First-principles data

According to GGA-PBEsol, Pu2O2S (space group P-3m1) (+1.6% uniaxial strain along [0001]) (remark: doubtful) has a computed band gap of 0.00 eV.

At the r²SCAN0 level, B2O10Pb4S (space group No. 14) shows a computed smallest direct gap of 5.41 eV. In experiments on it, the band gap is 4.03 eV (monoclinic).